Calculated properties

1. AuCu14Zn (No. 38), point defect N_i^{×}, periodic cell with 48 atoms: r2SCAN density of states within about 0.4 eV of the Fermi energy 0.281 states/eV per atom
2. MgS4Sb2 (No. 12): r2SCAN+rVV10 Bader volume averaged over Mg sites 5.6 Å³, Bader volume averaged over Sb sites 24.0 Å³, Bader volume averaged over S sites 29.5 Å³
3. Er3Ni2Sb3O14 (C2): r2SCAN+U (remark: 4f moments left out) largest atom-resolved magnetic moment 1.71 μ_B, net magnetization 0.00 T, energetic preference for ferromagnetism over the lowest-lying alternative ordering -2 meV per magnetic atom
4. BaInLi (No. 139): r2SCAN formation energy per atom -0.43 eV per atom
5. GeO4V (No. 65), T/K = 600: r2SCAN+U frequency ω at which the normalized cumulative κL of 100 nm grains reaches 50% 179 cm⁻¹, frequency ω at which the normalized cumulative κL of 100 nm grains reaches 90% 380 cm⁻¹
6. CErN2O2Y (No. 156): HSE06 (remark: 4f levels left out) theoretical E_gap 5.22 eV
7. CrGaMgS4 (No. 74): r2SCAN G 35.8 GPa, Young's modulus E 94.2 GPa, Poisson's coefficient ν 0.32, volumetric mass density 3.39 g/cm3, incompressibility K 84.9 GPa, universal anisotropic index 1.2
8. Au2BiGe2Sb (No. 6): PBEsol density of states within about 0.2 eV of the Fermi energy 0.439 states/eV per atom